1. Rb2Pb2AsBi [P3m1]: vdW-DF volume per atom 42 Å³/atom
2. C12H38CuN16O12 [P-1]: r2SCAN+rVV10 volume per atom 8 Å³/atom
3. In4GaSb5 [R-3m]: r2SCAN meta-GGA volume per atom 27 Å³/atom
4. K2NbAs2 [Ibam]: r2SCAN meta-GGA volume per atom 32 Å³/atom